Simulation summary

Compound & Symmetry & Functional & Volume per atom [Å^3/atom] \\
\hline
Ca3Mg4 & #176 & DFT (r2SCAN) & 31 \\
TiAu5Zn4 & #47 & DFT (r2SCAN) & 16 \\